[r2SCAN meta-GGA] CuAlSnSe₄ (space group Imma): hole mass (along c) = 0.59 m_e, hole mass (along a) = 0.67 m_e, hole mass (along b) = 0.76 m_e
[r2SCAN+rVV10] BiIn₂Se₄ (space group I4/m): hole mass (in the ab plane) = 2.2 m_e, hole mass (along c) = 2.1 m_e
[r2SCAN+U+rVV10] Fe₇Sb₁₀O₁₈Br₈ (space group P-1): hole mass (along c) = 8.8 m_e
[r2SCAN meta-GGA] ordered MgIn₀.₅Al₀.₅F₄ (space group C2/m): hole mass (at 13° from [10−1]) = 1.4 m_e, hole mass (along b) = 2.0 m_e, hole mass (at 7° from [101]) = 3.0 m_e
[r2SCAN meta-GGA] Ba₂CrH₇ (space group C2/c): hole mass (along c) = 23 m_e, hole mass (along b) = 35 m_e
[r2SCAN+U] KLi₂MoF₆ (space group C2): hole mass (along c) = 8.4 m_e
[r2SCAN meta-GGA] Cs₂GaH₅ (space group I4mm): hole mass (in the ab plane) = 1.8 m_e, hole mass (along c) = 1.5 m_e
[r2SCAN+rVV10] C14H13N3O3S (space group P21): hole mass (along b) = 4.6 m_e, hole mass (at 2° from a) = 31 m_e
[r2SCAN meta-GGA] Ca₂MgAl₂Si₃O₁₂ (space group P-1): hole mass (at 20° from [110]) = 6.9 m_e, hole mass (at 15° from [1−10]) = 28 m_e, hole mass (at 16° from [01−1]) = 41 m_e
[r2SCAN meta-GGA] SrAu₂(SO₄)₄ (space group Fddd): hole mass (along b) = 3.2 m_e, hole mass (along a) = 5.8 m_e, hole mass (along c) = 33 m_e
[r2SCAN+rVV10] BaZnCl4 (space group Pbcn): hole mass (along a) = 1.4 m_e, hole mass (along c) = 3.9 m_e, hole mass (along b) = 8.9 m_e
[r2SCAN+rVV10] Cs₂EuI₂Cl₂ (space group I4/mmm): hole mass (in the ab plane) = 9.7 m_e
[r2SCAN meta-GGA] AgPtAsS₂ (space group Cmc2₁): hole mass (along a) = 0.29 m_e, hole mass (along b) = 0.81 m_e, hole mass (along c) = 1.2 m_e
[r2SCAN+U+rVV10] Fr₂NiBr₅ (space group I4mm): hole mass (in the ab plane) = 1.5 m_e, hole mass (along c) = 6.7 m_e
[r2SCAN meta-GGA] HP-KB₃O₅ (space group C2/c): hole mass (along c) = 2.9 m_e, hole mass (normal to the bc plane) = 8.1 m_e, hole mass (along b) = 14 m_e
[r2SCAN meta-GGA] Y2CuS4 (space group P21/c): hole mass (along b) = 2.0 m_e, hole mass (at 10° from the normal to the ab plane) = 2.1 m_e, hole mass (at 10° from a) = 3.9 m_e